Task: estimate the r2SCAN+rVV10 result for Cu(100) deposited on KHoS$_2$(10$\bar{1}$1) (remark: this method failed a lab check: work of separation).
Answer: work of separation 0.813 J/m²

Task: estimate the r2SCAN with HSE06 band edges result for a carbon atom occupying a nitrogen lattice site in N$_{12}$OP$_6$Zn$_4$ in I$\bar{4}$3m.
Answer: transition level above valence band (+1/0) 0.56 eV, transition level below conduction band (+1/0) 4.08 eV, transition level above valence band (0/-1) 2.47 eV and transition level below conduction band (0/-1) 2.17 eV

Task: estimate the DFT (r2SCAN) result for orthorhombic perovskite potassium niobium oxide.
Answer: lowest optical phonon at the zone centre (negative if imaginary) -41.45 cm⁻¹, mean electronic relative permittivity 4.896 and long-wavelength refractive index (mean over directions) 2.213
When KNbO3 (Amm2) is measured, the electronic permittivity is 4.5 (single crystal, at 1060 nm, square of refractive index at 1.06 um) and the refractive index is 2.3.

Q: What does r2SCAN+U give for the potassium cobalt molybdenum oxide K$_4$CoMo$_4$O$_{15}$ in P$\bar{1}$?
A: The elastic constant (C24) is 0.1 GPa, the elastic constant (C25) is -1.5 GPa, the elastic constant (C26) is -1.3 GPa, the elastic constant (C34) is 0.2 GPa, the elastic constant (C35) is 1.7 GPa and the elastic constant (C36) is 1.1 GPa.

Task: estimate the r2SCAN+rVV10 with HSE06 band edges result for a fluorine atom occupying a sulfur lattice site in cesium thiocyanate (CsSCN) in Pnma.
Answer: transition level above valence band (0/-1) 2.07 eV and transition level below conduction band (0/-1) 3.38 eV

Q: What does DFT (r2SCAN) give for Ti4AsN2S in P-6m2?
A: The computed band gap is 0.00 eV.

Task: estimate the r2SCAN+rVV10 result for SrCaAg2Bi2 in P-3m1.
Answer: states at the Fermi level 0.024 per eV per atom

Task: estimate the r2SCAN + SOC result for CaCl$_2$CsI in P4/mmm.
Answer: r2SCAN gap with the coupling 4.95 eV